Holes in zinc gallium aluminum selenide ZnGaAlSe₄ [I-4, #82] was studied in r2SCAN + spin-orbit coupling, where its maximum power factor divided by relaxation time at 300 K with a Seebeck coefficient magnitude of at least 100 μV/K equals 10 ×10¹⁰ W/(m K² s). Within HSE06 + spin-orbit coupling, n-type carriers in CdSb-type zinc monoarsenide is found to have a (S²σ/τ)_max at T = 300 K of 13 ×10¹⁰ W/(m K² s), a (S²σ/τ)_max at T = 600 K of 37 ×10¹⁰ W/(m K² s) and a (S²σ/τ)_max at T = 900 K of 66 ×10¹⁰ W/(m K² s). N-type carriers in lanthanum copper selenide LaCuSe₂ [P2₁/c, #14] was studied in r2SCAN + spin-orbit coupling, where its maximum power factor divided by relaxation time at 300 K with a Seebeck coefficient magnitude of at least 100 μV/K equals 3.1 ×10¹⁰ W/(m K² s) and its maximum power factor divided by relaxation time at 600 K with a Seebeck coefficient magnitude of at least 100 μV/K equals 15 ×10¹⁰ W/(m K² s). N-type carriers in ordered Mg₀.₅Zn₀.₅S [Pmn2₁, #31] was studied in r2SCAN + spin-orbit coupling, where its maximum power factor divided by relaxation time at 900 K with a Seebeck coefficient magnitude of at least 100 μV/K equals 10 ×10¹⁰ W/(m K² s). N-type carriers in Wadsley–Roth Nb₁₂O₃₃W was studied in r2SCAN + spin-orbit coupling, where its (S²σ/τ)_max at T = 300 K equals 4.7 ×10¹⁰ W/(m K² s), its (S²σ/τ)_max at T = 600 K equals 7.5 ×10¹⁰ W/(m K² s) and its (S²σ/τ)_max at T = 900 K equals 11 ×10¹⁰ W/(m K² s). Within r2SCAN + spin-orbit coupling, electrons in MgSc2HfO6 [R3] is found to have a (S²σ/τ)_max at T = 300 K of 33 ×10¹⁰ W/(m K² s), a (S²σ/τ)_max at T = 600 K of 50 ×10¹⁰ W/(m K² s) and a (S²σ/τ)_max at T = 900 K of 56 ×10¹⁰ W/(m K² s). Within HSE06 + spin-orbit coupling, n-type carriers in calcium titanium nitride CaTiN₂ [Pmmn, #59] is found to have a (S²σ/τ)_max at T = 300 K of 7.6 ×10¹⁰ W/(m K² s), a (S²σ/τ)_max at T = 600 K of 14 ×10¹⁰ W/(m K² s) and a (S²σ/τ)_max at T = 900 K of 20 ×10¹⁰ W/(m K² s). Within HSE06 + spin-orbit coupling, n-type carriers in C₂H₄AgN₅O₅ [Cc, #9] (remark: The electrons are so heavy that they may hop rather than move in bands, which the calculation assumes) is found to have a (S²σ/τ)_max at T = 300 K of 6.0 ×10¹⁰ W/(m K² s), a (S²σ/τ)_max at T = 600 K of 6.9 ×10¹⁰ W/(m K² s) and a (S²σ/τ)_max at T = 900 K of 6.8 ×10¹⁰ W/(m K² s).